First-principles data

Within DFT (r2SCAN), Ir4MgTh in F-43m is found to have a field gradient Vzz (Th) of 0.00 ×10²¹ V/m² and a field gradient Vzz (Mg) of 0.00 ×10²¹ V/m².